DFT results

compound; symmetry; theory; result
Fr4PdSi2O7; P-1; r2SCAN shifted to the HSE06 gap; "n_∞ 1.73; electronic dielectric constant 2.99; refractive index at a wavelength of 589 nm 1.76; double refraction at long wavelengths 0.105; Δn at 589 nm 0.121; V_d 39"
LiTlUTe3; Cmcm; r2SCAN+rVV10 shifted to the HSE06 gap; "n_∞ 2.89; electronic dielectric constant 8.37; refractive index at a wavelength of 589 nm 2.98; double refraction at long wavelengths 0.225; Δn at 589 nm 0.988; direct absorption edge (α = 1 μm⁻¹) 1.73 eV"
C24H12I4N2; P-1; r2SCAN+rVV10 shifted to the HSE06 gap; "n_∞ 2.15; electronic dielectric constant 4.63; refractive index at a wavelength of 589 nm 2.41; double refraction at long wavelengths 0.810; Δn at 589 nm 1.246; direct absorption edge (α = 1 μm⁻¹) 2.33 eV"
K3Ce2PrS6; C2/m; r2SCAN+rVV10 shifted to the HSE06 gap; "n_∞ 2.01; electronic dielectric constant 4.05; refractive index at a wavelength of 589 nm 2.07; double refraction at long wavelengths 0.105; Δn at 589 nm 0.124; V_d 22"